Computed values

| Compound | Symmetry | Case | Functional | Remark | Result | measured |
|---|---|---|---|---|---|---|
| CuEu | Pnma | - | r²SCAN | - | bare plasma frequency ω_pl 3.01 eV; rms electron group velocity at E_F 3.77 ×10⁵ m/s; resistivity–mean free path product (ρλ) 22.2 ×10⁻¹⁶ Ω m²; ω_p,min 2.65 eV; largest intraband plasma frequency 3.57 eV; ρ × λ (best axis) 15.8 ×10⁻¹⁶ Ω m² | - |
| Ir2TiGe | I4/mmm | - | r²SCAN | - | DOS at the Fermi level 0.15 per eV per atom | - |
| La2RhTe | P21/m | - | r2SCAN+rVV10 | - | perceptual lightness L* 68; CIELAB red-green coordinate a* 1; colour coordinate b* -3; metric chroma C*_ab 4 | - |
| N12P6TeZn4 | I-43m | - | r²SCAN | - | Zn 3d orbital occupancy per atom 10; centre of gravity of the occupied Zn 3d states with respect to the top of the valence band -5.10 eV; P 3p orbital occupancy per atom 1.4; centre of gravity of the occupied P 3p states with respect to the top of the valence band -6.84 eV; N 2p orbital occupancy per atom 4.5; centre of gravity of the occupied N 2p states with respect to the top of the valence band -3.67 eV | - |
| C9H21Bi | Pc | - | r2SCAN+rVV10 | - | E_f -0.11 eV/atom | - |
| RuTe12V5 | C2/m | - | r2SCAN+rVV10 | - | shortest V–Te bond length 2.59 angstrom; shortest Ru–Te bond length 2.63 angstrom | - |
| Hf4FeGa3 | Pmm2 | - | r²SCAN | - | DOS at the Fermi level 0.61 per eV per atom | - |
| As4MgSi2Zn | I-4 | - | r2SCAN with spin–orbit coupling | - | split-off energy Δ_so 0.28 eV; spin-splitting energy ΔE (VB) 4 meV; valence-band spin-splitting constant 0.22 eV Å; SOC-induced conduction-band spin splitting 0.00 meV | - |
| CuGeLi | P4/nmm | - | r²SCAN | - | bulk elastic modulus 38 GPa | - |
| Ba3InO | Pm-3m | - | r²SCAN | - | shear modulus G 17 GPa; modulus of elasticity in tension 43 GPa | - |
| Ge12Mg19Sr5 | P-62m | - | HSE | - | calculated electronic band gap 0.00 eV | - |
| cubic B7BrMn3O13 boracite | - | up-up-down magnetic order | GGA-PBEsol | - | average distance from each atom to its closest neighbor 1.599 angstrom | - |
| Bi2In4S9 | P-3c1 | S vacancy, site 12g at 0.03 0.38 0.92 | HSE | - | (2+/0) defect level above the top of the valence band 1.39 eV; (2+/0) defect level below the bottom of the conduction band 0.56 eV; (0/2-) defect level above the top of the valence band 1.57 eV; (0/2-) defect level below the bottom of the conduction band 0.38 eV | - |
| Cr3MnNb2 | P6_3/mmc | - | r²SCAN | - | bare plasma frequency ω_pl 1.72 eV; rms electron group velocity at E_F 1.42 ×10⁵ m/s; resistivity–mean free path product (ρλ) 25.8 ×10⁻¹⁶ Ω m²; ω_p,min 1.62 eV; largest intraband plasma frequency 1.77 eV; ρ × λ (best axis) 24.8 ×10⁻¹⁶ Ω m² | - |
| PuSi | Pnma | - | r²SCAN | - | calculated density 10.08 g/cm³; decomposition energy (negative if stable) -51 meV/atom; E_coh 4.63 eV/atom; electronic density of states at the Fermi level N(E_F) 0.40 per eV per atom | density 10.15 g/cm³ (orthorhombic, B27 (FeB type), calculated from lattice constants, X-ray) |
| Sn0.56Zn0.23In0.21O1.665 glass | - | - | r2SCAN+rVV10 | a learned potential made the glass | harmonic specific heat at 100 K 0.170 J/g·K; harmonic specific heat at 150 K 0.248 J/g·K; harmonic specific heat at 200 K 0.309 J/g·K; harmonic specific heat at 250 K 0.355 J/g·K; harmonic specific heat at 300 K 0.387 J/g·K; harmonic specific heat at 400 K 0.429 J/g·K | - |